{"compound": "orthorhombic hafnium titanium copper silicide (Hf2TiCu4Si4)", "space_group": "Immm, No. 71", "method": "r²SCAN", "D(EF) with spin-orbit interaction [per eV per atom]": 0.44, "atomisation energy per atom including spin-orbit effects [eV per atom]": 5.12}
{"compound": "Au3GaSb", "space_group": "P21/m", "method": "r²SCAN", "D(EF) with spin-orbit interaction [per eV per atom]": 0.31}
{"compound": "monoclinic Sc-Zn-Sn compound Sc3Zn4Sn2", "space_group": "C2/m, No. 12", "method": "r²SCAN", "D(EF) with spin-orbit interaction [per eV per atom]": 0.47}
{"compound": "monoclinic La6SbTe5", "space_group": "C2/m, No. 12", "method": "r²SCAN+rVV10", "D(EF) with spin-orbit interaction [per eV per atom]": 0.61}
{"compound": "rhombohedral ordered BaHf0.5Ti0.5Se3", "space_group": "R-3m, No. 166", "method": "r²SCAN+rVV10", "D(EF) with spin-orbit interaction [per eV per atom]": 0.04}
{"compound": "tetragonal Ag-Sn compound AgSn4", "space_group": "P4/nbm, No. 125", "method": "r²SCAN", "D(EF) with spin-orbit interaction [per eV per atom]": 0.49}
{"compound": "PtCu3", "space_group": "I4/mmm", "method": "r²SCAN", "D(EF) with spin-orbit interaction [per eV per atom]": 0.32, "atomisation energy per atom including spin-orbit effects [eV per atom]": 4.34}
{"compound": "hexagonal calcium bismuth oxide (Ca5Bi3O12)", "space_group": "P-62m, No. 189", "method": "r²SCAN", "D(EF) with spin-orbit interaction [per eV per atom]": 0.13}
{"compound": "orthorhombic strontium copper hafnium sulfide (Sr2CuHfS5)", "space_group": "Cmc2_1, No. 36", "method": "r²SCAN", "D(EF) with spin-orbit interaction [per eV per atom]": 0.33}
{"compound": "tetragonal Sc-Ni-Sn compound ScNi4Sn6", "space_group": "I-42m, No. 121", "method": "r²SCAN", "D(EF) with spin-orbit interaction [per eV per atom]": 0.50}
{"compound": "monoclinic tin niobium telluride (SnNb2Te4)", "space_group": "P2_1/c, No. 14", "method": "r²SCAN+rVV10", "D(EF) with spin-orbit interaction [per eV per atom]": 0.03}
{"compound": "tetragonal platinum silver arsenide (Pt5AgAs)", "space_group": "P4/mmm, No. 123", "method": "r²SCAN", "D(EF) with spin-orbit interaction [per eV per atom]": 0.71}
{"compound": "monoclinic strontium platinum germanide (Sr3PtGe3)", "space_group": "C2/m, No. 12", "method": "r²SCAN", "D(EF) with spin-orbit interaction [per eV per atom]": 0.34}
{"compound": "hexagonal ordered YSb0.5As0.5", "space_group": "P6_3/mmc, No. 194", "method": "r²SCAN+rVV10", "D(EF) with spin-orbit interaction [per eV per atom]": 0.15}
{"compound": "orthorhombic strontium nickel plutonium nitride (SrNiPu2N4)", "space_group": "Cmcm, No. 63", "method": "r²SCAN", "D(EF) with spin-orbit interaction [per eV per atom]": 0.29}
{"compound": "rhombohedral palladium telluride (Pd2Te3)", "space_group": "R-3, No. 148", "method": "r²SCAN", "D(EF) with spin-orbit interaction [per eV per atom]": 0.53}
{"compound": "monoclinic nickel platinum telluride (NiPt3Te8)", "space_group": "C2/m, No. 12", "method": "r²SCAN+rVV10", "D(EF) with spin-orbit interaction [per eV per atom]": 0.36}
{"compound": "rhombohedral indium zirconium telluride (InZrTe2)", "space_group": "R3m, No. 160", "method": "r²SCAN+rVV10", "D(EF) with spin-orbit interaction [per eV per atom]": 0.56}
{"compound": "hexagonal Ho-V-Sn compound HoV6Sn6", "space_group": "P6/mmm, No. 191", "method": "r²SCAN", "D(EF) with spin-orbit interaction [per eV per atom]": 0.31}
{"compound": "monoclinic palladium gold arsenide (Pd8AuAs2)", "space_group": "C2/m, No. 12", "method": "r²SCAN", "D(EF) with spin-orbit interaction [per eV per atom]": 0.42}
{"compound": "cubic tantalum aluminum germanide (Ta6AlGe)", "space_group": "Pm-3, No. 200", "method": "r²SCAN", "D(EF) with spin-orbit interaction [per eV per atom]": 1.34}
{"compound": "orthorhombic Hf-Be compound HfBe", "space_group": "Cmcm, No. 63", "method": "r²SCAN", "D(EF) with spin-orbit interaction [per eV per atom]": 0.87, "atomisation energy per atom including spin-orbit effects [eV per atom]": 5.02}
{"compound": "monoclinic sodium protactinium hafnium selenide (Na2PaHfSe4)", "space_group": "P2/m, No. 10", "method": "r²SCAN", "D(EF) with spin-orbit interaction [per eV per atom]": 0.43}
{"compound": "YAu2Zn6", "space_group": "P4/mmm", "method": "r²SCAN", "D(EF) with spin-orbit interaction [per eV per atom]": 0.36}
{"compound": "ScTiPt2", "space_group": "Pmma", "method": "r²SCAN", "D(EF) with spin-orbit interaction [per eV per atom]": 0.56, "atomisation energy per atom including spin-orbit effects [eV per atom]": 5.84}
{"compound": "LaRh5SbP2", "space_group": "P4/mmm", "method": "r²SCAN", "D(EF) with spin-orbit interaction [per eV per atom]": 0.31}
{"compound": "orthorhombic Ca-Cu-Au compound CaCu6Au6", "space_group": "Immm, No. 71", "method": "r²SCAN", "D(EF) with spin-orbit interaction [per eV per atom]": 0.29}
{"compound": "tetragonal strontium titanium tantalum oxide (Sr2TiTaO6)", "space_group": "P4/mmm, No. 123", "method": "r²SCAN+U", "D(EF) with spin-orbit interaction [per eV per atom]": 0.13}
{"compound": "orthorhombic Mg-Pt-Ga compound MgPtGa4", "space_group": "Cmcm, No. 63", "method": "r²SCAN", "D(EF) with spin-orbit interaction [per eV per atom]": 0.26}